DFT results

[PBE0] AlCs2F6Na [Fm-3m]: unit cell volume (40 atoms) = 648.4 Å³